Calculated properties

* zinc-blende MnN: GGA-PBEsol average linear CTE at 300 K 1.375 ppm/°C, Grüneisen parameter at 300 K 0.365, isobaric heat capacity at 300 K 37.66 J/(mol K), S_298.15 36.86 J/(mol K)
* Li2Ce2Ge3 (Cmcm): r²SCAN E_above_hull 0.0 meV per atom, E_coh 4.00 eV atom⁻¹, D(E_F) 0.32 per eV per atom, unrenormalised electronic heat capacity coefficient 5.25 mJ/(mol K²), theoretical density 5.79 g cm⁻³
* MoSi2-type PdZr2: r²SCAN lattice vibrational entropy at 50 K 15.6 J/(mol K), lattice vibrational entropy at 100 K 45.3 J/(mol K), lattice vibrational entropy at 200 K 88.8 J/(mol K), lattice vibrational entropy at 298 K 117.0 J/(mol K), lattice vibrational entropy at 600 K 168.3 J/(mol K), lattice vibrational entropy at 1000 K 206.1 J/(mol K)
* Ni2B (C2/m): r²SCAN E_above_hull 15 meV per atom, E_coh 5.44 eV atom⁻¹, D(E_F) 0.43 per eV per atom, unrenormalised electronic heat capacity coefficient 3.06 mJ/(mol K²), theoretical density 8.12 g cm⁻³ [lab value: Ni2B (tetragonal, I4/mcm): density = 8.05 g/cm³ (theoretical density)]
* TiW2Se4Te2 (P3m1), same cell size and shape as W2CrSe4Te2: PBEsol+DMFT coefficient of the T-linear term in the electronic heat capacity 14.751 mJ/(mol K²)
* LiHoW2O8 (P2/c): r²SCAN heat capacity at constant volume (50 K) 41 J/(mol K), heat capacity at constant volume (100 K) 96 J/(mol K), heat capacity at constant volume (200 K) 176 J/(mol K), heat capacity at constant volume (298 K) 221 J/(mol K), heat capacity at constant volume (600 K) 274 J/(mol K), heat capacity at constant volume (1000 K) 289 J/(mol K)
* SrPdIrO6 (P-31c): r²SCAN heat capacity at constant volume (50 K) 30.6 J/(mol K), heat capacity at constant volume (100 K) 71.1 J/(mol K), heat capacity at constant volume (200 K) 132.3 J/(mol K), heat capacity at constant volume (298 K) 168.3 J/(mol K), heat capacity at constant volume (600 K) 207.0 J/(mol K), heat capacity at constant volume (1000 K) 217.8 J/(mol K)
* GaNi2Co2 (R-3m): r²SCAN E_above_hull 94 meV per atom, E_coh 4.43 eV atom⁻¹, D(E_F) 0.55 per eV per atom, unrenormalised electronic heat capacity coefficient 6.55 mJ/(mol K²), theoretical density 8.93 g cm⁻³